Computed values

tetragonal O3 Te1 Zn4 (I-42m, no. 121)
functional: DFT-PBEsol
volume of the conventional unit cell (Z = 2): 236.3 Å³
volume per atom: 14.77 Å³

tetragonal Co1 Ru1 Ta2 Zr1 (P4/mmm, no. 123)
functional: DFT-PBE
volume of the conventional unit cell: 166.0 Å³
number of atoms in the cell: 10

K6Ir2O9 (Cm)
functional: DFT-r2SCAN
volume of the conventional unit cell: 602.5 Å³
number of atoms in the cell: 34
volume per atom: 17.72 Å³

trigonal Ga1 Ge1 Mo1 (P3<sub>2</sub>12, no. 153)
functional: DFT-r2SCAN
volume of the conventional unit cell (Z = 3): 135.2 Å³
volume per atom: 15.02 Å³

CdMg3S4 (P3m1)
functional: DFT-PBE
volume of the conventional unit cell: 190.6 Å³
number of atoms in the cell: 8
volume per atom: 23.82 Å³

trigonal Hg2 Pb2 S3 Se1 (P3m1, no. 156)
functional: PET-OMat-S (machine-learned potential)
volume of the conventional unit cell (8 atoms): 258.8 Å³

orthorhombic O4 W1 Zr1 (Cmmm, no. 65)
functional: DFT-r2SCAN
volume of the conventional unit cell: 145.3 Å³
number of atoms in the cell: 12

tetragonal B3 Be8 Li3 O16 Zn2 (P-4, no. 81)
functional: DFT-r2SCAN
volume of the conventional unit cell (Z = 1): 239.4 Å³
volume per atom: 7.480 Å³